DFT results

Q: What does r²SCAN+rVV10 give for Na2PmAcSe4 (P2/m)?
A: The formation energy from the elements is -1.97 eV per atom.

Task: estimate the r2SCAN meta-GGA result for Y3CrSe6 (Pnnm).
Answer: energy above the ground-state hull 22 meV atom⁻¹, cohesive energy 4.94 eV per atom and calculated density 5.72 g/cm3

Task: estimate the r2SCAN meta-GGA result for CaAg5 (P6/mmm).
Answer: formation energy from the elements -0.15 eV per atom

Task: estimate the r²SCAN+rVV10 with HSE06 band edges result for copper-site chromium (CrCu) in TlCuThSe3 (Cmcm) (growth conditions giving the lowest defect formation energy).
Answer: ΔE_f(q = +2) with the Fermi energy at the VBM 0.12 eV, ΔE_f(q = +1) with the Fermi energy at the VBM 0.27 eV, ΔE_f(q = 0) with the Fermi energy at the VBM 0.99 eV, ΔE_f(q = -1) with the Fermi energy at the VBM 3.18 eV, ΔE_f(q = -2) with the Fermi energy at the VBM 5.57 eV and ΔE_f(q = -3) with the Fermi energy at the VBM 8.33 eV

Q: What does r²SCAN+rVV10 give for InAl4Sb5 (Imm2)?
A: The average phonon frequency of the In atoms is 119 cm-1, the average phonon frequency of the Al atoms is 276 cm-1 and the average phonon frequency of the Sb atoms is 121 cm-1.

Task: estimate the r²SCAN+rVV10 result for amorphous Hf76Sc14Ta10 oxide (remark: a learned potential made the glass).
Answer: mass density (ρ) 8.659 g/cm3, Young's modulus of elasticity 149.914 GPa, average cation coordination 6.313, average bond distance 2.094 angstrom and ΔE_f -3.666 eV per atom

Task: estimate the HSE06 with independent particles result for Pb5Cu2Se6 (Cm).
Answer: independent-particle optical dielectric constant from the HSE06 band structure 12.93 and HSE06 absorption coefficient at 248 nm 116.62 per μm

Q: What does HSE06 hybrid DFT give for Ag2Hf3OF12 (R-3m)?
A: The calculated band gap is 5.11 eV.

Q: What does r²SCAN+rVV10 give for Au2BiSb (Pmmn)?
A: The smallest gold–gold separation d_min is 2.77 angstrom, the NN Au–Sb separation is 2.86 angstrom and the NN Au–Bi separation is 3.01 angstrom.

Q: What does r2SCAN meta-GGA give for CsRhS2 (R3m)?
A: The elastic constant C13 is 37.48 GPa, the elastic constant C33 is 110.7 GPa, the elastic constant C44 is 30.20 GPa, the polycrystalline Poisson's ratio ν (Hill average) is 0.272, the aggregate compressional wave velocity V_P is 4.636 km s⁻¹ and the polycrystalline transverse sound velocity is 2.594 km s⁻¹.

Q: What does r²SCAN+SOC give for hole-type charge carriers in CoAuS2 (R-3m) (remark: The undoped crystal's own electrons and holes change the coefficient by 10 μV/K or more up to 10¹⁹ per cm³ at 600 K and up to 10²⁰ at 900 K, and the second set's often at heavier doping and lower temperature too. Those values, of which some even have their sign reversed, hang on the gap, and on giving electrons and holes the same relaxation time. r2SCAN usually makes a gap too narrow. HSE06 gives these bands a gap of 1.19 eV)?
A: The maximum power factor divided by relaxation time at 300 K is 7.2 ×10¹⁰ W/(m K² s), the maximum power factor divided by relaxation time at 600 K is 23 ×10¹⁰ W/(m K² s) and the maximum power factor divided by relaxation time at 900 K is 42 ×10¹⁰ W/(m K² s).

Q: What does r²SCAN+D3(BJ) give for a freestanding sheet of CaMgSbI?
A: The formation energy from the elements is -1.32 eV per atom.

Task: estimate the r²SCAN+rVV10 result for Rb3Ce2MgS6 (C2/m).
Answer: formation energy from the elements -1.89 eV per atom

Q: What does r2SCAN meta-GGA give for HfNiRhAl (F-43m)?
A: The Fermi-level DOS including spin-orbit effects is 0.34 per eV per atom and the atomisation energy per atom including spin-orbit effects is 5.68 eV per atom.

Task: estimate the r²SCAN+rVV10 result for Cs6At2Br3 (C2/m).
Answer: number of interstitial electrons per formula unit 0.40

Q: What does r2SCAN meta-GGA give for the neutral phosphorus self-interstitial (P_i) in Ga4PAsSb2 (Amm2) (32-atom supercell)?
A: The M_tot per cell is 1 μ_B and the largest on-site spin moment is 0.225 μ_B.